## Lu4Cu3ZnSn4 [P-43m]
r²SCAN results
unit-cell volume (12 atoms): 258.2 Å³

## Sm3PbC [Pm-3m]
r²SCAN results
unit cell volume: 127.8 Å³
number of atoms in the cell: 5
volume per atom: 25.55 Å³